Calculated properties

## BaNd2In2O7 [No. 136]
HSE06 results
remark: 4f levels left out
theoretical minimum direct energy gap: 4.06 eV

## Co3GaAl2 [No. 123]
r2SCAN results
σ_abs/V for a small spherical nanoparticle in water at λ = 400–700 nm: 18 μm²/μm³
σ_abs/V for a small spherical nanoparticle in water at λ = 700–1350 nm: 5.9 μm²/μm³

## Na2FeReO6 [No. 148]
HSE06 results
highest Fe on-site moment magnitude within atom-centered spheres: 4.04 Bohr magnetons

## rock-salt manganese mononitride [No. 225], (100) surface
PET-MAD, on structures that it relaxed and DFT didn't results
remark: on (100), next to Mn
MLIP activation barrier Ea for CO2 dissociation from the gas phase at MLIP-optimized geometries: 1.01 eV
dissociation barrier of adsorbed CO2 (MLIP, on MLIP-relaxed structures): 1.30 eV
energy of the CO2 dissociation transition state, optimised and evaluated with a machine-learned interatomic potential: 1.01 eV
dissociative adsorption energy of CO2 with fragments on neighboring sites, relaxed and evaluated with a machine-learned potential: 0.16 eV

## LiRh8CuIn10 [No. 83], (100) surface
r2SCAN+rVV10 results
E_vac − EF: 3.9 eV

## CoRuZnSn [No. 216]
r2SCAN + spin-orbit coupling results
orbital magnetic moment of cobalt with spins along [1 −1 1]: 0.044 Bohr magnetons
orbital magnetic moment of cobalt with spins along [110]: 0.043 Bohr magnetons

## Nb2Os [No. 164]
LDA results
near-Fermi-level density of states (DOS, window half-width ≈ 0.2 eV): 0.454 states/eV per atom

## Ti4IrZn [P4/mmm]
PET-OMat-S (machine-learned potential) results
E_f: -0.4 eV atom⁻¹

## HfLuB4 [No. 47]
LDA results
lowest zone-centre optic mode frequency (negative when imaginary): 161.2 cm⁻¹

## lithium calcium germanate (Li2CaGeO4) [No. 121]
r2SCAN+rVV10 results
mass density: 3.70 g/cm³
decomposition energy (negative if stable): -23 meV/atom
cohesive energy per atom: 5.09 eV atom⁻¹

## Ca4Te3S [P-4m2]
r2SCAN+rVV10 results
theoretical bandgap energy: 3.0 eV

## Mg5Ag2Ga2 [C2/m]
r2SCAN results
L* value: 88
color coordinate a*: -2
b* (CIELAB color): -3
C* (CIELAB color): 3

## TiTa8W2 [No. 12]
PBEsol results
compression modulus: 214 GPa

## Ca2Pt4Ge3Sb [No. 115]
r2SCAN results
σ_abs/V for a small spherical nanoparticle in water at λ = 400–700 nm: 28 μm²/μm³
σ_abs/V for a small spherical nanoparticle in water at λ = 700–1350 nm: 5.0 μm²/μm³

## BAs(110) [F-43m]/CaSO4(001) [Cmcm]
r2SCAN+rVV10 with HSE06 band edges results
barrier height for holes going from BAs to CaSO4: 3.15 eV
barrier height for electrons going from CaSO4 to BAs: -3.32 eV

## Rb8IBr4Cl3 [No. 166]
r2SCAN+rVV10 results
n-type DOS effective mass: 0.39 m_e
conduction band effective density of states Nc at 300 K: 6.2e+18 cm⁻³
spacing of the two lowest CBs: 0.95 eV
effective mass of a hole (m*h): 5.5 m_e
hole density-of-states effective mass: 4.3 m_e
valence-band effective DOS at 300 K: 2.2e+20 cm⁻³